Calculated properties

DFT-r2SCAN predicts that orthorhombic NH4GaSiO4 in Pna21, No. 33 has an electron DOS mass of 0.46 m_e, a DOS effective mass md* for holes of 20.73 m_e, a smallest splitting between the lowest and next conduction bands near the conduction band minimum of 1.54 eV, a m*e along the lightest axis of 0.45 m_e, an electron effective mass in the heaviest direction of 0.47 m_e and an abs(Ec↑ − Ec↓) of 0.00 eV.
Experimentally, SnO2 (P42/mnm) has an electron mass of 0.3 m_e (density-of-states). r2SCAN+rVV10 gives trigonal tin(IV) oxide in P-3m1, No. 164 an electron DOS mass of 0.30 m_e, a DOS effective mass md* for holes of 12.80 m_e, a smallest splitting between the lowest and next conduction bands near the conduction band minimum of 4.04 eV, a m*e along the lightest axis of 0.27 m_e, an electron effective mass in the heaviest direction of 0.39 m_e and an abs(Ec↑ − Ec↓) of 0.00 eV.